DFT results

crystal; space group; system; theory; remark; result
AgGdP₂Zn; P3m1; -; DFT-HSE06; -; calculated band gap 0.9 eV
Cd₂Co₂In₃Zr₄; P2/m; -; DFT-r2SCAN; -; "elongation of the equilibrium shape 1.08; flatness of the equilibrium shape 1.17; share of the equilibrium shape on its main form of face 17 %; mean surface energy of the equilibrium shape 1.34 J/m²; formation energy of a 5 nm particle -0.098 eV per atom; sphericity of the equilibrium shape 0.93"
AuCuIn; I4mm; (110) surface, 9.6 Å film; DFT-r2SCAN; -; surface energy 0.5 J/m2
B1 LuTe; -; -; r²SCAN+rVV10; -; "plasma frequency 6.22 eV; rms Fermi velocity 8.61 ×10⁵ m/s; resistivity times mean free path 11.4 ×10⁻¹⁶ Ω m²"
CaF₆Sn; R3̄; substitutional O impurity at the F site; r²SCAN with HSE06 band edges; -; "transition level above valence band (+2/+1) 0.28 eV; transition level below conduction band (+2/+1) 7.87 eV; transition level above valence band (+1/0) 1.99 eV; transition level below conduction band (+1/0) 6.16 eV; transition level above valence band (0/-1) 5.00 eV; transition level below conduction band (0/-1) 3.15 eV"
IrRuSc₄; P4/mmm; -; DFT-r2SCAN; -; "colour CIELAB (L*) 73; colour CIELAB (a*) 5; colour CIELAB (b*) 8; colour CIELAB (C*) 9"
O₈S₂TlV; P3̄; -; r²SCAN+U; -; magnetic moment 0.2 μB/atom
Al₅₀N₅₀ glass; -; substitutional P impurity at the Al site, mean over sites; DFT-HSE06; "this method failed its lab check in oxides; a learned potential made the glass"; "transition level above valence band (+2/+1) 2.19 eV; transition level below conduction band (+2/+1) 1.33 eV; transition level above valence band (+1/0) 1.32 eV; transition level below conduction band (+1/0) 2.20 eV; transition level above valence band (+2/0) 1.75 eV; transition level below conduction band (+2/0) 1.76 eV"